Calculated properties

r2SCAN meta-GGA run on zincblende BePo (F-43m, cubic) finished: refractive index = 2.894
r²SCAN, of the electrons alone, at long wavelengths run on SrCN2 (Pnnm, orthorhombic) finished: refractive index = 1.744, birefringence = 0.295